Computed values

Holes in CuIn5Se4S4 [P-42m] was studied in r2SCAN + spin-orbit coupling (remark: The undoped crystal's own electrons and holes change the coefficient by 10 μV/K or more up to 10¹⁹ per cm³ at 600 K and up to 10²⁰ at 900 K, and the second set's often at heavier doping and lower temperature too. Those values, of which some even have their sign reversed, hang on the gap, and on giving electrons and holes the same relaxation time. r2SCAN usually makes a gap too narrow. HSE06 gives these bands a gap of 1.34 eV; The holes are so heavy that they may hop rather than move in bands, which the calculation assumes), where its thermoelectric power (TEP) at 600 K with doping of 1e+19 per cubic centimetre equals 591 μV/K, its thermoelectric power (TEP) at 600 K with doping of 1e+20 per cubic centimetre equals 424 μV/K and its thermoelectric power (TEP) at 600 K with doping of 1e+21 per cubic centimetre equals 226 μV/K.
Hole-type charge carriers in Mo3Te2Se2S2 [P3m1, #156] was studied in r2SCAN + spin-orbit coupling (remark: The undoped crystal's own electrons and holes change the coefficient by 10 μV/K or more up to 10²⁰ per cm³ at 300 K, up to 10²¹ at 600 K and up to 10²¹ at 900 K, and the second set's often at heavier doping and lower temperature too. Those values hang on the overlap, and on giving electrons and holes the same relaxation time. r2SCAN can close a real gap. HSE06 gives these bands no gap), where its thermoelectric power (TEP) at 600 K with doping of 1e+18 per cubic centimetre equals 10 μV/K, its thermoelectric power (TEP) at 600 K with doping of 1e+19 per cubic centimetre equals 13 μV/K, its thermoelectric power (TEP) at 600 K with doping of 1e+20 per cubic centimetre equals 32 μV/K and its thermoelectric power (TEP) at 600 K with doping of 1e+21 per cubic centimetre equals 52 μV/K.
Within HSE06 + spin-orbit coupling, n-type carriers in ZnO [P6_3mc, #186] is found to have a thermoelectric power (TEP) at 600 K with doping of 1e+19 per cubic centimetre of -215 μV/K and a thermoelectric power (TEP) at 600 K with doping of 1e+20 per cubic centimetre of -70 μV/K.
N-type carriers in AgCdInSe3 [Cm, #8] was studied in HSE06 + spin-orbit coupling, where its thermoelectric power (TEP) at 600 K with doping of 1e+18 per cubic centimetre equals -293 μV/K and its thermoelectric power (TEP) at 600 K with doping of 1e+19 per cubic centimetre equals -126 μV/K.
Hole-type charge carriers in La6Ge3S14 [P3, #143] was studied in HSE06 + spin-orbit coupling, where its thermoelectric power (TEP) at 600 K with doping of 1e+18 per cubic centimetre equals 652 μV/K, its thermoelectric power (TEP) at 600 K with doping of 1e+19 per cubic centimetre equals 453 μV/K, its thermoelectric power (TEP) at 600 K with doping of 1e+20 per cubic centimetre equals 253 μV/K and its thermoelectric power (TEP) at 600 K with doping of 1e+21 per cubic centimetre equals 38 μV/K.
N-type carriers in huntite-type DyAl3(BO3)4 was studied in r2SCAN + spin-orbit coupling, where its thermoelectric power (TEP) at 600 K with doping of 1e+18 per cubic centimetre equals -761 μV/K, its thermoelectric power (TEP) at 600 K with doping of 1e+19 per cubic centimetre equals -563 μV/K, its thermoelectric power (TEP) at 600 K with doping of 1e+20 per cubic centimetre equals -365 μV/K and its thermoelectric power (TEP) at 600 K with doping of 1e+21 per cubic centimetre equals -165 μV/K.
N-type carriers in ScTiSbO6 [P-31c, #163] was studied in HSE06 + spin-orbit coupling, where its thermoelectric power (TEP) at 600 K with doping of 1e+18 per cubic centimetre equals -777 μV/K, its thermoelectric power (TEP) at 600 K with doping of 1e+19 per cubic centimetre equals -579 μV/K, its thermoelectric power (TEP) at 600 K with doping of 1e+20 per cubic centimetre equals -382 μV/K and its thermoelectric power (TEP) at 600 K with doping of 1e+21 per cubic centimetre equals -196 μV/K.
Within HSE06 + spin-orbit coupling, n-type carriers in kaolinite Al2Si2O5(OH)4 is found to have a thermoelectric power (TEP) at 600 K with doping of 1e+18 per cubic centimetre of -490 μV/K, a thermoelectric power (TEP) at 600 K with doping of 1e+19 per cubic centimetre of -294 μV/K and a thermoelectric power (TEP) at 600 K with doping of 1e+20 per cubic centimetre of -121 μV/K.
Within r2SCAN + spin-orbit coupling, hole-type charge carriers in Rb3VO(CO3)(O2)2 [Cm, #8] (remark: The holes are so heavy that they may hop rather than move in bands, which the calculation assumes) is found to have a thermoelectric power (TEP) at 600 K with doping of 1e+18 per cubic centimetre of 789 μV/K, a thermoelectric power (TEP) at 600 K with doping of 1e+19 per cubic centimetre of 591 μV/K, a thermoelectric power (TEP) at 600 K with doping of 1e+20 per cubic centimetre of 391 μV/K and a thermoelectric power (TEP) at 600 K with doping of 1e+21 per cubic centimetre of 185 μV/K.
N-type carriers in Zn2SnSiAs4 [I-42m, #121] was studied in HSE06 + spin-orbit coupling, where its thermoelectric power (TEP) at 600 K with doping of 1e+18 per cubic centimetre equals -442 μV/K, its thermoelectric power (TEP) at 600 K with doping of 1e+19 per cubic centimetre equals -250 μV/K and its thermoelectric power (TEP) at 600 K with doping of 1e+20 per cubic centimetre equals -99 μV/K.
Holes in Bi3AsTe6 [R3m] was studied in r2SCAN + spin-orbit coupling (remark: The undoped crystal's own electrons and holes change the coefficient by 10 μV/K or more up to 10¹⁹ per cm³ at 300 K, up to 10²⁰ at 600 K and up to 10²⁰ at 900 K, and the second set's often at heavier doping and lower temperature too. Those values, of which some even have their sign reversed, hang on the gap, and on giving electrons and holes the same relaxation time. r2SCAN usually makes a gap too narrow. HSE06 gives these bands a gap of 0.07 eV), where its thermoelectric power (TEP) at 600 K with doping of 1e+20 per cubic centimetre equals 144 μV/K.
Within r2SCAN + spin-orbit coupling, hole-type charge carriers in Na2PtO2 [Immm, #71] is found to have a thermoelectric power (TEP) at 600 K with doping of 1e+18 per cubic centimetre of 850 μV/K, a thermoelectric power (TEP) at 600 K with doping of 1e+19 per cubic centimetre of 652 μV/K, a thermoelectric power (TEP) at 600 K with doping of 1e+20 per cubic centimetre of 453 μV/K and a thermoelectric power (TEP) at 600 K with doping of 1e+21 per cubic centimetre of 256 μV/K.
N-type carriers in Y3TaO7 [Cmcm, #63] was studied in r2SCAN + spin-orbit coupling, where its thermoelectric power (TEP) at 600 K with doping of 1e+18 per cubic centimetre equals -720 μV/K, its thermoelectric power (TEP) at 600 K with doping of 1e+19 per cubic centimetre equals -522 μV/K, its thermoelectric power (TEP) at 600 K with doping of 1e+20 per cubic centimetre equals -325 μV/K and its thermoelectric power (TEP) at 600 K with doping of 1e+21 per cubic centimetre equals -138 μV/K.
Hole-type charge carriers in ZnAl2S4 [Fd-3m, #227] was studied in HSE06 + spin-orbit coupling, where its thermoelectric power (TEP) at 600 K with doping of 1e+18 per cubic centimetre equals 752 μV/K, its thermoelectric power (TEP) at 600 K with doping of 1e+19 per cubic centimetre equals 553 μV/K, its thermoelectric power (TEP) at 600 K with doping of 1e+20 per cubic centimetre equals 355 μV/K and its thermoelectric power (TEP) at 600 K with doping of 1e+21 per cubic centimetre equals 158 μV/K.
Hole-type charge carriers in Ag2CuSbS4 [I-42m, #121] was studied in r2SCAN + spin-orbit coupling (remark: The undoped crystal's own electrons and holes change the coefficient by 10 μV/K or more up to 10¹⁹ per cm³ at 300 K, up to 10²⁰ at 600 K and up to 10²⁰ at 900 K, and the second set's often at heavier doping and lower temperature too. Those values, of which some even have their sign reversed, hang on the gap, and on giving electrons and holes the same relaxation time. r2SCAN usually makes a gap too narrow. HSE06 gives these bands a gap of 0.68 eV), where its thermoelectric power (TEP) at 600 K with doping of 1e+18 per cubic centimetre equals -52 μV/K, its thermoelectric power (TEP) at 600 K with doping of 1e+19 per cubic centimetre equals 17 μV/K, its thermoelectric power (TEP) at 600 K with doping of 1e+20 per cubic centimetre equals 236 μV/K and its thermoelectric power (TEP) at 600 K with doping of 1e+21 per cubic centimetre equals 135 μV/K.
N-type carriers in Sr3CaSe4 [P4/mmm, #123] was studied in r2SCAN + spin-orbit coupling, where its thermoelectric power (TEP) at 600 K with doping of 1e+18 per cubic centimetre equals -582 μV/K, its thermoelectric power (TEP) at 600 K with doping of 1e+19 per cubic centimetre equals -385 μV/K, its thermoelectric power (TEP) at 600 K with doping of 1e+20 per cubic centimetre equals -196 μV/K and its thermoelectric power (TEP) at 600 K with doping of 1e+21 per cubic centimetre equals -57 μV/K.